{"formula": "tetragonal SrPd₂P₂", "sg": "I4/mmm, #139", "xc": "r2SCAN", "interband ε2 (3 eV)": 8.5, "interband ε2 (5 eV)": 6.4}
{"formula": "Zr2Ga", "sg": "I4/mcm", "xc": "r2SCAN", "resistivity at 300 K (a) [μΩ cm]": 50, "resistivity at 300 K (c) [μΩ cm]": 26}
{"formula": "hexagonal Ti₄ZnInO₂", "sg": "P-6m2, #187", "xc": "r2SCAN", "mean Bader charge (Ti) [e]": 1.23, "mean Bader charge (Zn) [e]": -1.00, "mean Bader charge (In) [e]": -0.84, "mean Bader charge (O) [e]": -1.54}
{"formula": "SrPdAg4", "sg": "P-6m2", "xc": "HSE06", "lowest optical phonon at the zone centre (negative if imaginary) [cm⁻¹]": 55.38}
{"formula": "triclinic Be₈Ni₉Cr₁₃Sn₂O₄₀", "sg": "P-1, #2", "xc": "r2SCAN", "largest atomic moment [μB]": 2.51, "magnetisation [T]": 0.17, "size of the spin polarisation at Fermi level [%]": 100, "lead of parallel spins over the best other order [meV per magnetic atom]": -24.7}
{"formula": "monoclinic NiVSe₂", "sg": "P2₁/c, #14", "xc": "r²SCAN+rVV10", "nearest neighbours (Ni–Se) [Å]": 2.30, "nearest neighbours (V–Se) [Å]": 2.47}
{"formula": "Ti6Pt5Zn", "sg": "C2/m", "xc": "r2SCAN", "calculated band gap [eV]": 0.00}
{"formula": "orthorhombic BiFe₂OsO₈", "sg": "Cmmm, #65", "xc": "r²SCAN+U", "volume [Å³/atom]": 11.5}
{"formula": "Ni3P-type Ta₃Ge", "xc": "the RPA on a reaction (on r²SCAN's orbitals, with some energies from r²SCAN)", "remark": "from its rivals", "energy given off on taking up N2 by the RPA [eV per molecule]": 5.37}
{"formula": "orthorhombic Ba₂Sr₂Y₂Cu₆O₁₃", "sg": "Fmm2, #42", "xc": "r2SCAN", "electron mass (along b) [m_e]": 0.65, "electron mass (along a) [m_e]": 2.0, "electron mass (along c) [m_e]": 50}
{"formula": "tetragonal ZrPdAu", "sg": "I4mm, #107", "xc": "r2SCAN", "states at Fermi level with spin-orbit coupling [per eV per atom]": 0.38}
{"formula": "tetragonal MoMnNi₂", "sg": "I4/mmm, #139", "xc": "r2SCAN", "bulk modulus [GPa]": 192}